PtCs₂Cl₃F [Amm2] was studied in r²SCAN+rVV10, where its electric field gradient (EFG) Vzz at cesium nuclei equals 6.59 ×10²¹ V/m², its electric field gradient asymmetry η at the cesium nucleus equals 0.57, its magnitude of CQ(Cs) equals 0.546 MHz, its frequency of the uppermost Cs NQR line equals 0.113 MHz, its electric field gradient (EFG) Vzz at fluorine nuclei equals 15.4 ×10²¹ V/m² and its electric field gradient asymmetry η at the fluorine nucleus equals 0.11. ZnCdTe₂ [Pmm2] (+2% biaxial strain in (001), no Poisson relaxation) was studied in DFT-PBEsol, where its softest optical mode frequency at q = 0 (negative if unstable) equals 29.35 1/cm. In₂Ag [I4₁/amd] was studied in DFT (r2SCAN), where its lightness in the CIE L*a*b* color space equals 93, its a* equals 0.00, its CIE b* equals 2 and its chroma C* equals 2. In₃Pt₂Sr₂ [C2/m] was studied in DFT (r2SCAN), where its electric field gradient (EFG) Vzz at strontium nuclei equals -7.40 ×10²¹ V/m², its electric field gradient asymmetry η at the strontium nucleus equals 0.47, its magnitude of CQ(Sr) equals 54.6 MHz and its frequency of the uppermost Sr NQR line equals 8.94 MHz. Within DFT (r2SCAN), a neutral vacancy on the Ni sublattice (V_Ni) in Ni₂CoTa [Amm2] is found to have a M_tot(with vacancy) − M_tot(pristine) of 0.00 μB. Cd₂GaFe₃ [P4/mmm] (in the unit cell of Fe₃GaAl₂) was studied in DFT-PBEsol, where its average nearest-neighbour interatomic distance equals 2.434 Å and its mean bond length between the Cd site and its 8 nearest neighbours equals 2.529 Å. Within DFT (r2SCAN), Ga₃AuSr₃Ge₂ [P6̄2m] is found to have a Sr-4d N(EF) per eV per Sr atom of 0.16, an Au-5d N(EF) per eV per Au atom of 0.060, a Ga-4s N(EF) per eV per Ga atom of 0.063, a Ga-4p N(EF) per eV per Ga atom of 0.18, a Ge-4s N(EF) per eV per Ge atom of 0.022 and a Ge-4p N(EF) per eV per Ge atom of 0.24. SnK₂O₂ [P2₁2₁2₁] (temp. 300 K) was studied in DFT (r2SCAN), where its lattice thermal conductivity (kL) equals 1.1 W/m·K, its monoisotopic lattice thermal conductivity equals 1.1 W/m·K, its lattice thermal conductivity of a polycrystal with 100 nm grains equals 0.94 W/m·K, its lattice component of thermal diffusivity equals 0.66 mm²/s, its CV/V equals 1.69 MJ/(m³ K) and its heat-capacity-weighted anharmonic phonon linewidth as a percentage of frequency equals 4.3. Within hybrid DFT (HSE06), Ge vacancy in InGeSe [R-3m] is found to have a charge-state transition level (0/−) referenced to the VBM of 0.26 eV, a charge-state transition level (0/−) under the CBM of 0.49 eV, a charge-state transition level (−/2−) referenced to the VBM of 0.51 eV and a charge-state transition level (−/2−) under the CBM of 0.24 eV. A vacancy on the Al sublattice (V_Al) in silver aluminate [Pna2₁] was studied in hybrid DFT (HSE06), where its charge-state transition level (0/−) referenced to the VBM equals 1.07 eV, its charge-state transition level (0/−) under the CBM equals 1.32 eV, its charge-state transition level (−/2−) referenced to the VBM equals 1.65 eV and its charge-state transition level (−/2−) under the CBM equals 0.74 eV. Within r²SCAN with HSE06 band edges, a vacancy on the F sublattice (V_F) in magnesium fluoride [Pbcn] (under the most favorable growth conditions for the defect) is found to have a formation energy (EF = Eg/2) of -0.79 eV. PdCr₃B₃ [Cmcm] was studied in DFT (r2SCAN), where its stiffness coefficient c11 equals 274 GPa, its stiffness coefficient c12 equals 93.9 GPa, its stiffness coefficient c13 equals 150 GPa, its stiffness coefficient c22 equals 266 GPa, its stiffness coefficient c23 equals 102 GPa and its stiffness coefficient c33 equals 305 GPa. S vacancy in Y4N2S3 [Pnnm] (site 4g at 0.3 0.8 0, in the growth that favours it most) was studied in r²SCAN with HSE06 band edges (remark: further charges may be stable), where its defect formation energy at the valence band maximum (q = +2) equals -1.89 eV, its defect formation energy at the valence band maximum (q = +1) equals 0.04 eV and its defect formation energy at the valence band maximum (q = 0) equals 2.11 eV. Within DFT (r2SCAN), famatinite-type Cu₃AsSe₄ is found to have a stiffness coefficient c11 of 91.7 GPa, a stiffness coefficient c12 of 57.0 GPa, a stiffness coefficient c13 of 57.7 GPa, a stiffness coefficient c33 of 89.2 GPa, a stiffness coefficient c44 of 36.1 GPa and a stiffness coefficient c66 of 35.3 GPa. Within DFT (r2SCAN), CuInTe2 [I-42d] (elements: metals) is found to have a minimum anti-site pair energy of 0.72 eV. VAlGa₂O₆ [C2/c] was studied in r²SCAN+U, where its modulus of rigidity equals 86.3 GPa, its E-modulus equals 226 GPa, its Poisson coefficient equals 0.31, its ρ equals 5.06 g/cm3, its bulk modulus of elasticity equals 195 GPa and its universal elastic anisotropy index equals 0.56.